{"formula": "ordered Zr0.75Ti0.25As", "sg": "P3m1", "xc": "rSCAN", "cell volume [Å³]": 156.9, "number of atoms in the cell": 8, "volume per atom [Å³]": 19.62}
{"formula": "Ti5Si3O", "sg": "P63/mcm", "xc": "r²SCAN", "cell volume (18 atoms) [Å³]": 243.4}
{"formula": "chalcopyrite CuGaSe2", "sg": "I-42d", "xc": "DFT-LDA", "unit cell volume (16 atoms) [Å³]": 340.5}
{"formula": "La6IrBr11", "sg": "C2/m", "xc": "r2SCAN+rVV10", "unit cell volume (Z = 2) [Å³]": 1132}
{"formula": "Cd2ZnSe3", "sg": "Cc", "xc": "r²SCAN", "unit cell volume (Z = 4) [Å³]": 639.0, "volume per atom [Å³]": 26.63}
{"formula": "Ga2S2Se", "sg": "Imm2", "xc": "PET-MAD-S 1.6 (machine-learned potential)", "unit cell volume [Å³]": 228.9, "number of atoms in the cell": 10}
{"formula": "Al3InSb4", "sg": "P-43m", "xc": "GGA-PBEsol", "unit-cell volume [Å³]": 243.3, "number of formula units Z": 1, "volume per atom [Å³]": 30.41}
{"formula": "Ga2NP", "sg": "Pmc21", "xc": "r²SCAN", "unit cell volume (Z = 2) [Å³]": 123.4}
{"formula": "ZrNb7N8", "sg": "Cmmm", "xc": "GGA-PBEsol", "unit cell volume (Z = 2) [Å³]": 340.6}
{"formula": "Na6SbAsO8", "sg": "P23", "xc": "r²SCAN", "cell volume V (Z = 1) [Å³]": 229.5, "volume per atom [Å³]": 14.34}
{"formula": "PbS", "sg": "Cmcm", "xc": "rev-vdW-DF2", "unit-cell volume [Å³]": 207.8, "number of formula units Z": 4, "volume per atom [Å³]": 25.98}
{"formula": "SrHOCl", "sg": "C2/m", "xc": "r²SCAN", "cell volume (Z = 4) [Å³]": 299.3}
{"formula": "EuAuSb", "sg": "P63/mmc", "xc": "B3LYP", "unit cell volume (Z = 2) [Å³]": 176.5, "volume per atom [Å³]": 29.41}
{"formula": "SnP3", "sg": "R-3m", "xc": "optB88-vdW", "volume of the conventional unit cell (hexagonal axes, 24 atoms) [Å³]": 525.7}
{"formula": "NaLi2F3", "sg": "I4/mmm", "xc": "GGA-PBEsol", "cell volume V [Å³]": 127.2, "number of atoms in the cell": 12}
{"formula": "Ba2MgS3", "sg": "P-3m1", "xc": "r²SCAN", "unit-cell volume [Å³]": 163.9, "number of formula units Z": 1, "volume per atom [Å³]": 27.31}
{"formula": "ScAgBi2", "sg": "P4/nmm", "xc": "r2SCAN+rVV10", "conventional cell volume [Å³]": 194.2, "number of formula units Z": 2}
{"formula": "ordered Cs0.5Na0.5HI2", "sg": "I422", "xc": "TPSSh", "unit cell volume (16 atoms) [Å³]": 626.0, "volume per atom [Å³]": 39.12}
{"formula": "Ni3Pt", "sg": "R-3m", "xc": "GGA-PBEsol", "cell volume V (hexagonal axes) [Å³]": 142.6, "number of formula units Z": 3}
{"formula": "AgCdGaTe2Se", "sg": "Cc", "xc": "HSE", "unit cell volume [Å³]": 727.3, "number of atoms in the cell": 24}
{"formula": "Ta3VC4", "sg": "Pm-3m", "xc": "r²SCAN", "volume of the conventional unit cell (8 atoms) [Å³]": 86.08}
{"formula": "diamond cubic Si", "sg": "Fd-3m", "xc": "GGA-PBEsol", "unit cell volume [Å³]": 160.4, "number of atoms in the cell": 8}
{"formula": "TaMo2N3", "sg": "P-6m2", "xc": "PET-OMat-S (machine-learned potential)", "unit cell volume [Å³]": 124.0, "number of formula units Z": 2}
{"formula": "B2 CoAl", "sg": "Pm-3m", "xc": "PET-OMAD-S (machine-learned potential)", "unit cell volume [Å³]": 22.48, "number of formula units Z": 1}
{"formula": "ordered GaP0.2Sb0.8", "sg": "I-4", "xc": "GGA-PBEsol", "unit cell volume [Å³]": 531.1, "number of atoms in the cell": 20}
{"formula": "EuSrGd4O8", "sg": "Pmc21", "xc": "PBE+U", "unit cell volume (28 atoms) [Å³]": 435.7}
{"formula": "K3NbO2SeS", "sg": "Cm", "xc": "HSE", "conventional cell volume [Å³]": 465.3, "number of atoms in the cell": 16}
{"formula": "ScIn2AlN4", "sg": "Cmmm", "xc": "HSE", "unit cell volume [Å³]": 179.9, "number of formula units Z": 2, "volume per atom [Å³]": 11.25}
{"formula": "MoSiC2", "sg": "P63mc", "xc": "PET-MAD-S 1.6 (machine-learned potential)", "volume of the unit cell [Å³]": 92.29, "number of atoms in the cell": 8}
{"formula": "SbGa3P4", "sg": "P3m1", "xc": "r²SCAN", "volume of the conventional unit cell (Z = 1) [Å³]": 181.8}
{"formula": "MgPt2Si2", "sg": "C2/m", "xc": "GGA-PBEsol", "unit cell volume [Å³]": 163.5, "number of atoms in the cell": 10, "volume per atom [Å³]": 16.35}
{"formula": "Hf2ZrAu3Ag3Zn3", "sg": "Imm2", "xc": "GGA-PBEsol", "conventional cell volume [Å³]": 409.8, "number of formula units Z": 2, "volume per atom [Å³]": 17.07}